- perovskite-type RbTaO3: DFT (r2SCAN) net spin moment 0.0 Bohr magnetons per atom
- hexagonal Nd2O3: DFT (PBEsol) net spin moment 1.2 Bohr magnetons per atom
- Rb2MoF4Br2 [I4/mmm]: hybrid DFT (HSE06) net spin moment 0.2 Bohr magnetons per atom
- Sr2FePtO6 [P2_1/c]: DFT (r2SCAN) net spin moment 0.0 Bohr magnetons per atom
- EuO(NO3) [Aem2]: r2SCAN+rVV10 net spin moment 1.0 Bohr magnetons per atom
- AlSi31O64 [C2]: DFT (r2SCAN) (remark: the magnetic order is undecided) net spin moment 0.0 Bohr magnetons per atom
- ScMn3Pd12 [P4/mmm]: rMS-RPBEl net spin moment 0.9 Bohr magnetons per atom
- Mn2Fe4CoNi5 [Pmm2], +1% uniaxial strain along [010]: DFT (r2SCAN) net spin moment 1.9 Bohr magnetons per atom
- Cs4PbCl6 [R-3c]: r2SCAN+rVV10 net spin moment 0.0 Bohr magnetons per atom
- VRhSb [F-43m]: DFT-LDA net spin moment 0.3 Bohr magnetons per atom
- Fe4Pt6CoNi [P4/mmm], P = 4 GPa: DFT (r2SCAN) net spin moment 1.5 Bohr magnetons per atom
- rutile VO2 [P42/mnm], at 4.5 GPa: DFT (PBEsol) net spin moment 0.3 Bohr magnetons per atom
- RaNb8O14 [Pbam]: DFT (r2SCAN) net spin moment 0.0 Bohr magnetons per atom
- Rb2NiCl7 [C2/c]: r2SCAN+U+rVV10 net spin moment 0.1 Bohr magnetons per atom
- HfRhCo4 [F-43m], cell parameters taken from NbRhCo4: DFT (PBEsol) net spin moment 1.0 Bohr magnetons per atom
- K2PtAs2 [Cmcm]: r2SCANh net spin moment 0.0 Bohr magnetons per atom
- Zr2Co3NiSi4 [P-4m2]: DFT (r2SCAN) net spin moment 0.1 Bohr magnetons per atom
- Mo2NiPt8 [C2/m]: DFT (r2SCAN) net spin moment 0.1 Bohr magnetons per atom
- CaMn6Ge6 [P6/mmm]: DFT (r2SCAN) net spin moment 1.1 Bohr magnetons per atom
- Na17Fe5O16 [Cm]: r2SCAN+U (remark: the magnetic order is undecided) net spin moment 0.1 Bohr magnetons per atom
- La2EuCaMg2 [I4/mmm]: AM05+U net spin moment 1.2 Bohr magnetons per atom
- CoNi4 [Immm]: SOGGA net spin moment 0.8 Bohr magnetons per atom
- As2Te3 [Pnma]: HSE06+D3 net spin moment 0.0 Bohr magnetons per atom
- Fe6MnPdB4 [Amm2]: DFT (r2SCAN) net spin moment 1.4 Bohr magnetons per atom